With r2SCAN+rVV10, we obtain for C11H13BrN2O (P21) a conventional cell volume (Z = 2) of 535.9 Å³.

With DFT-r2SCAN, we obtain for Be2SiO4 (R-3, no. 148) a conventional cell volume (hexagonal axes) of 1108 Å³, a number of atoms in the cell of 126 and a volume per atom of 8.790 Å³.

Calculations on InPO4 (I-4, no. 82) with WC yield a conventional cell volume (Z = 2) of 191.2 Å³.

With DFT-r2SCAN, we obtain for Lu5Hf2Bi5 (P4/mmm, no. 123) a conventional cell volume (Z = 1) of 331.4 Å³.

With r2SCAN+SOC, we obtain for V7Cu (Im-3m, no. 229) a conventional cell volume (Z = 2) of 207.6 Å³.

Calculations on Li2VF6 (P2/m, no. 10) with DFT-r2SCAN yield a conventional cell volume (36 atoms) of 394.6 Å³ and a volume per atom of 10.96 Å³.

Calculations on melilite-type Gd2Be2GeO7 with DFT-r2SCAN yield a conventional cell volume of 268.8 Å³ and a number of atoms in the cell of 24.

With LDA+U, we obtain for CaAl2GaSi (I4mm) a conventional cell volume (Z = 2) of 185.1 Å³.

With DFT-PBEsol, we obtain for Ti4Al3 (P6/mmm) a conventional cell volume of 111.3 Å³, a number of atoms in the cell of 7 and a volume per atom of 15.90 Å³.

With DFT-r2SCAN, we obtain for CdSn3Te4 (R-3m, no. 166) a conventional cell volume (hexagonal axes) of 1499 Å³ and a number of atoms in the cell of 48.

With PET-OMat-S (machine-learned potential), we obtain for CoAgAl2 (Fm-3m, no. 225) a conventional cell volume (Z = 4) of 223.4 Å³ and a volume per atom of 13.96 Å³.

With AM05, we obtain for BiRuSc2O6 (R3, no. 146) a conventional cell volume (hexagonal axes) of 373.9 Å³ and a number of formula units Z of 3.